DFT results

PBEsol+DMFT predicts that Re$_2$TiS$_4$Se$_2$ [P3m1, No. 156] (at 2 GPa) has a Sommerfeld parameter γ of 15.381 mJ/(mol K²). PBEsol+DMFT predicts that the (010) surface of MgPtPd4 [Cmmm] (11.6 Å film) has a Sommerfeld parameter γ of 14.748 mJ/(mol K²).